LaNi₂N₂ [#119] by DFT-r2SCAN (remark: the magnetic order is undecided) -> magnetic moment 0.00 μB/formula unit
FePt₅ [#123] by DFT-r2SCAN -> magnetic moment 4.40 μB per formula unit
Ni₄SiO₇ [#173] by PBE+U -> total moment μ_tot 0.00 μB per formula unit
CaCu₄Mn₃O₁₂ [#204] by DFT-r2SCAN -> total magnetic moment 0.00 μB per formula unit
Cs₅Tl₃Ni₈Cr₁₂O₄₈ [#146] by r2SCAN+U (remark: the magnetic order is undecided) -> total spin moment 0.00 μB per formula unit
NiSO₄ [#63] by r2SCAN+U (remark: in its own antiferromagnetic order) -> total moment μ_tot 0.00 μB per formula unit
o-Fe₇C₃ [#62] by rev-vdW-DF2 -> magnetic moment 11.59 μB per formula unit
C14 Laves phase TiFe₂ by DFT-r2SCAN -> total magnetic moment 3.4 μB per formula unit
Pb₂MgReO₆ [#225] by DFT-r2SCAN -> net magnetic moment per f.u. 1.0 Bohr magnetons
RuBi4Br2 [I4/m] by DFT-PBE -> net magnetic moment 0.00 μB/formula unit
GdIn31O48 [P1] by DFT-r2SCAN (remark: the magnetic order is undecided) -> magnetic moment per formula unit 7.00 μB
CrSb₃S₈ [#166] by rev-vdW-DF2 -> total magnetic moment per formula unit 1.47 μB
Cs₂In₃ [#139] by r2SCAN+rVV10 -> magnetic moment 0.00 μB/formula unit
Fe4PtPd [P2/m] by DFT-r2SCAN (remark: another spin order may be lower) -> total magnetic moment 12.39 μB/formula unit
3R-MoSeS [R3m] by vdW-DF-cx -> total magnetic moment 0.00 μB/formula unit
Cd₃Te₂S [#156] by r2SCAN+rVV10 -> total magnetic moment per formula unit 0.00 μB
Sn₂As₂Se₅ [#164] by HSE06+D3 -> total spin moment 0.00 μB per formula unit
LaP₅ [#11] by DFT-r2SCAN -> magnetic moment per formula unit 0.00 μB
K₄(O₂)Br₂ [#139] by r2SCAN+rVV10 -> net magnetic moment 0.00 μB per formula unit
V₄MoAs₃ [#140] by DFT-PBE -> net magnetic moment 0.00 μB per formula unit
V₇Mo [#166] by DFT-r2SCAN -> total magnetic moment 0.00 μB per formula unit
NiGe₂F₆ [#205] by r2SCANh -> net magnetic moment 0.00 μB per formula unit
Zr₂BeBN [#160] by DFT-r2SCAN -> magnetic moment per formula unit 0.00 μB
Na₃Mg₃CuPb₂ [#189] by DFT-r2SCAN -> magnetic moment per formula unit 0.00 μB
ScSn₂ [#141] by DFT-r2SCAN -> total spin moment 0.00 μB per formula unit
Ni₂CoO₃ [#194] by r2SCAN+U -> total magnetic moment 0.00 μB/formula unit
MoCr₂Sn₆ [#21] by DFT-PBE (remark: another spin order may be lower) -> magnetic moment per formula unit 5.11 μB
MnFeTe₂ [#115] by N12-SX (remark: other calculations of this phase find no net moment) -> total magnetic moment 4.85 μB/formula unit
A15 V3Ga [Pm-3n] by rVV10 -> net moment 0.00 μB/formula unit
Co₂Pt₂Ni₇ [#12] by DFT-r2SCAN -> total spin moment 9.57 μB per formula unit
Ti₂Mo₂Co₅Ni [#123] by WC (remark: another spin order may be lower) -> magnetic moment per formula unit 5.95 μB
VIr4B2P [I4/mcm] by DFT-PBE (remark: another spin order may be lower) -> magnetic moment 1.10 μB/formula unit